{"compound": "bcc Ag", "method": "DFT-HSE06", "volume of the conventional unit cell (2 atoms) [Å³]": 35.92}
{"compound": "B2 CoGa", "method": "SevenNet-l3i5 (machine-learned potential)", "volume of the conventional unit cell (2 atoms) [Å³]": 23.98, "volume per atom [Å³]": 11.99}
{"compound": "Ag2FeBr4", "space_group": "Cmmm, #65", "method": "DFT-r2SCAN", "cell volume [Å³]": 371.7, "number of atoms in the cell": 14}
{"compound": "WSi2O7", "space_group": "P21, #4", "method": "r2SCAN+rVV10", "unit cell volume (Z = 2) [Å³]": 260.4}
{"compound": "ZnGe(PO4)2", "space_group": "C2/m", "method": "DFT-r2SCAN", "unit cell volume [Å³]": 257.3, "number of atoms in the cell": 24}
{"compound": "Ta2MoWC3", "space_group": "R3m, #160", "method": "DFT-PBEsol", "unit cell volume (hexagonal axes, Z = 3) [Å³]": 243.3, "volume per atom [Å³]": 11.59}
{"compound": "NaH2As3O9", "space_group": "P-1, #2", "method": "SevenNet-l3i5 (machine-learned potential)", "unit cell volume [Å³]": 372.1, "number of formula units Z": 2, "volume per atom [Å³]": 12.40}
{"compound": "CoNiSi4", "space_group": "R-3m, #166", "method": "PET-OMAD-S (machine-learned potential)", "volume of the unit cell (hexagonal axes, Z = 6) [Å³]": 457.0, "volume per atom [Å³]": 12.70}
{"compound": "LiAg2AuCl6", "space_group": "P-1, #2", "method": "r2SCAN+rVV10", "unit cell volume [Å³]": 220.6, "number of atoms in the cell": 10}
{"compound": "Na3LiAgCl3Br2", "space_group": "Imm2, #44", "method": "PET-OMat-S (machine-learned potential)", "unit cell volume [Å³]": 466.2, "number of atoms in the cell": 20, "volume per atom [Å³]": 23.31}
{"compound": "AgFe2OF5", "space_group": "Imma", "method": "r2SCAN+U", "volume of the unit cell [Å³]": 545.8, "number of formula units Z": 4}
{"compound": "YInB2N4", "space_group": "Cm", "method": "DFT-PBE", "volume of the conventional unit cell (Z = 2) [Å³]": 205.5}
{"compound": "Ni3Sn3In", "space_group": "Cm, #8", "method": "SevenNet-0 (machine-learned potential)", "unit cell volume (Z = 2) [Å³]": 256.0}
{"compound": "PbSe2O5", "space_group": "P21/c, #14", "method": "DFT-PBEsol", "volume of the conventional unit cell (32 atoms) [Å³]": 494.5}
{"compound": "MoRhCo6", "space_group": "P4/mmm, #123", "method": "DFT-PBEsol", "unit-cell volume (8 atoms) [Å³]": 89.29}
{"compound": "Na2CdCl4", "space_group": "Pbam, #55", "method": "DFT-r2SCAN", "volume of the unit cell (14 atoms) [Å³]": 329.7}
{"compound": "hexagonal ZnSe", "method": "SevenNet-0 (machine-learned potential)", "unit cell volume (4 atoms) [Å³]": 94.80, "volume per atom [Å³]": 23.70}
{"compound": "CsPbCl3", "space_group": "Pnma, #62", "method": "PET-OMAD-S+D3(BJ) (machine-learned potential)", "cell volume (20 atoms) [Å³]": 611.0}
{"compound": "LiNb2O5", "space_group": "P1, #1", "method": "DFT-r2SCAN", "cell volume (16 atoms) [Å³]": 185.1}
{"compound": "ZrTi2C", "space_group": "Cmmm", "method": "SevenNet-l3i5 (machine-learned potential)", "cell volume V (8 atoms) [Å³]": 127.2}
{"compound": "CuBr", "space_group": "Cmme, #67", "method": "HSE06+D3", "unit cell volume [Å³]": 191.7, "number of formula units Z": 4, "volume per atom [Å³]": 23.96}
{"compound": "Ga4P2AsSb", "space_group": "P-42m, #111", "method": "DFT (LDA)", "unit cell volume (8 atoms) [Å³]": 176.6}
{"compound": "ZrGeSi", "space_group": "C2/c", "method": "DFT-r2SCAN", "cell volume V (Z = 4) [Å³]": 208.1}
{"compound": "ScVFe2", "space_group": "P4/mmm, #123", "method": "DFT-r2SCAN", "volume of the unit cell [Å³]": 58.24, "number of atoms in the cell": 4}
{"compound": "Hg2SnF6", "space_group": "P-1, #2", "method": "DFT-r2SCAN", "cell volume (9 atoms) [Å³]": 149.3}
{"compound": "LuSc3GaN5", "space_group": "R3m, #160", "method": "DFT-PBEsol", "unit cell volume (hexagonal axes, 30 atoms) [Å³]": 335.1, "volume per atom [Å³]": 11.17}
{"compound": "tetragonal Heusler FeRh2Sb", "method": "DFT-r2SCAN", "unit cell volume [Å³]": 118.9, "number of formula units Z": 2}
{"compound": "Ca5Pt3Au2", "space_group": "Cmcm, #63", "method": "DFT-r2SCAN", "unit cell volume (40 atoms) [Å³]": 950.4}
{"compound": "Y3GeTe2", "space_group": "Immm, #71", "method": "r2SCAN+rVV10", "volume of the unit cell (Z = 2) [Å³]": 334.4, "volume per atom [Å³]": 27.87}
{"compound": "iridarsenite (IrAs2)", "space_group": "P21/c, #14", "method": "DFT-r2SCAN", "conventional cell volume [Å³]": 211.7, "number of formula units Z": 4}
{"compound": "ZrTa2WC4", "space_group": "I-4m2", "method": "DFT-r2SCAN", "unit cell volume [Å³]": 180.8, "number of atoms in the cell": 16}
{"compound": "Cs10PdP4S16", "space_group": "P42/mmc, #131", "method": "r2SCAN+rVV10", "unit cell volume (Z = 2) [Å³]": 1977}